Sn(110) [I41/amd] grown on Cu2SnTe3(010) [Imm2] by r2SCAN+rVV10 => work of separation per unit area 0.736 J m⁻², minimum interfacial distance 2.56 Å, contact potential -0.000584 eV
Mg2Sn(110) [Fm-3m] grown on CuGaS2(101) [I-42d] by r2SCAN+rVV10 => work of separation per unit area 0.964 J m⁻², minimum interfacial distance 2.47 Å, interface dipole (ID) -1.04 eV
PbClF(001) [P4/nmm] grown on SnO(001) [P4/nmm] by r2SCAN+rVV10 => work of separation per unit area 0.198 J m⁻², minimum interfacial distance 3.56 Å, interface dipole (ID) 0.0840 eV
TiN(100) [Fm-3m] grown on GeTe(100) [Fm-3m] by r2SCAN+rVV10 (remark: this method failed a lab check: work of separation) => work of separation per unit area 1.00 J m⁻²